MgAl2 [Fd-3m] by r2SCAN => elastic modulus c<sub>11</sub> 109 GPa, elastic modulus c<sub>12</sub> 49.5 GPa, elastic modulus c<sub>44</sub> 40.4 GPa
cubic Cu<sub>3</sub>NbS<sub>4</sub> (100)/tetragonal BaTiO<sub>3</sub> (100) by r2SCAN+rVV10 => minimum interfacial distance 1.98 Å, interfacial dipole energy -1.04 eV
tungsten digermanide (WGe<sub>2</sub>) [I4/mmm], +0.75% uniaxial strain parallel to [100] by r2SCAN => atomic volume 15.1 A^3/atom
Ni<sub>12</sub>IrPt<sub>3</sub> [P4/mmm] by r2SCAN => mean atoms-in-molecules (AIM) charge on Ni 0.22 e, mean atoms-in-molecules (AIM) charge on Ir -0.55 e, mean atoms-in-molecules (AIM) charge on Pt -0.70 e
CeOS [P4/nmm] by r2SCAN + SOC => valence-band spin splitting 0.00 meV, spin-splitting parameter α of the valence band 0.00 eV Å, spin-orbit-induced spin splitting in the conduction band 0.00 meV, spin-splitting strength α in the conduction band 0.00 eV Å
tetragonal Ba<sub>2</sub>OTe (001)/γ-Ca<sub>2</sub>GeO<sub>4</sub> (100) by r2SCAN+rVV10 => work per unit area to separate the interface into two free surfaces 0.71 J/m2, minimum interfacial distance 2.76 Å, interfacial dipole energy 1.37 eV
cubic Si (110) covered by half-Heusler YPtSb (110) by r2SCAN+rVV10 with HSE06 band edges => hole barrier from YPtSb into Si 0.569 eV, electron barrier from Si into YPtSb 0.0961 eV
bodieite (Bi<sub>2</sub>(SO<sub>4</sub>)(TeO<sub>3</sub>)<sub>2</sub>), H<sub>i</sub> defect by HSE06 => (+/−) charge transition level above the VBM 3.37 eV, (+/−) charge transition level below the CBM 1.57 eV
ordered Cs<sub>0.5</sub>Rb<sub>0.5</sub>VN<sub>2</sub> [F-43m] by vdW-DF3-opt2 => CBM effective mass 0.22 m0
V<sub>2</sub>WO<sub>8</sub> [Cm], Vac<sub>O</sub> defect, Wyckoff site 2a, x = 0.0, y = 0, z = 0.62 by r2SCAN with HSE06 band edges (remark: further charges may be stable) => (2+/+) charge transition level above the VBM 2.40 eV, (2+/+) charge transition level below the CBM 0.27 eV
orthorhombic SrZnO<sub>2</sub> (001) covered by trigonal Sm<sub>2</sub>O<sub>2</sub>S (0001) by r2SCAN+rVV10 with HSE06 band edges (remark: 4f levels left out) => hole barrier from Sm<sub>2</sub>O<sub>2</sub>S into SrZnO<sub>2</sub> 0.40 eV, electron barrier from SrZnO<sub>2</sub> into Sm<sub>2</sub>O<sub>2</sub>S 0.48 eV
a-Si–B–O–N (23 at.% Si, 16.7 at.% B, 38.6 at.% O and 21.7 at.% N) by r2SCAN+rVV10 (remark: a learned potential made the glass) => phonon heat capacity C<sub>v</sub>(500 K) in the harmonic approximation 1.06 kJ/(kg K), phonon heat capacity C<sub>v</sub>(600 K) in the harmonic approximation 1.14 kJ/(kg K)